Simulation summary

1. NaCdBr$_3$ (space group R3c): r2SCAN+rVV10 unit cell volume (hexagonal axes) 844.5 Å³, number of formula units Z 6